Computed values

Crystal; Symmetry; Theory; Bulk elastic modulus [GPa]
monoclinic Co₄Mn₄GeSi₃; Pm, No. 6; r2SCAN meta-GGA; 167